Calculated properties

Crystal & Space group & Functional & Result \\
\hline
Ba2ZnV2O8 & P2_1/c & revPBE & unit cell volume 857.5 Å³; number of atoms in the cell 52 \\
SrLaAlO4 (strontium lanthanum aluminate) & I4mm & HSE06 & unit cell volume (14 atoms) 176.3 Å³; volume per atom 12.59 Å³ \\
Si (silicon) & Ia-3 & PET-OMat-S (machine-learned potential) & unit cell volume (16 atoms) 294.7 Å³; volume per atom 18.42 Å³ \\
Ta5Mn4Co & P4/mmm & PBEsol & unit cell volume (10 atoms) 138.9 Å³ \\
La4PdTl12 & I4/mmm & r2SCAN & unit cell volume 972.1 Å³; number of atoms in the cell 34 \\
rock-salt strontium selenide & Fm-3m & r2SCAN & unit cell volume (Z = 4) 247.0 Å³; volume per atom 30.88 Å³ \\
Y2O3 (yttrium oxide) & P4_2/nnm & r2SCAN & unit cell volume (Z = 2) 150.5 Å³ \\
MnBr2 (manganese(II) bromide) & P-3m1 & PBE0 & unit cell volume (Z = 1) 94.02 Å³ \\
cubic perovskite lanthanum gallate & - & optB88-vdW & unit cell volume 60.30 Å³; number of formula units Z 1 \\
CuGaS2 (copper gallium sulfide) & R-3m & PBEsol & unit cell volume (hexagonal axes, Z = 3) 227.4 Å³; volume per atom 18.95 Å³ \\
LiCrNH & P4/mmm & r2SCAN & unit cell volume (Z = 1) 31.88 Å³ \\
MgMnCoPt & F-43m & r2SCAN & unit cell volume (16 atoms) 227.1 Å³ \\